crystal, symmetry, method, result
CsPbVI6, P1, r2SCAN+U+rVV10, unit cell volume 362.5 Å³; number of formula units Z 1; volume per atom 40.28 Å³
HfIrSn, P-62m, GGA-PBEsol, unit cell volume 167.3 Å³; number of formula units Z 3; volume per atom 18.59 Å³
Y2V2O7, C2/m, MACE-MPA-0+D3(BJ) (machine-learned potential), unit cell volume 324.0 Å³; number of atoms in the cell 22
Pd5PtCu2, I4/mmm, GGA-PBEsol, unit cell volume 221.9 Å³; number of formula units Z 2; volume per atom 13.87 Å³